Simulation summary

formula  symmetry  system  method  result
LuAM (Al2Lu4O9)  -  -  r2SCAN shifted to the HSE06 gap  refractive index at 589 nm (at 3° from c) 1.86; refractive index at 589 nm (along b) 1.87; refractive index at 589 nm (nearly perpendicular to the bc plane) 1.88
MgCa2O3  P-3m1  at 300 K  DFT (r2SCAN)  frequency below which heat is carried in 100 nm grains (50%) 187 cm-1; frequency below which heat is carried in 100 nm grains (90%) 334 cm-1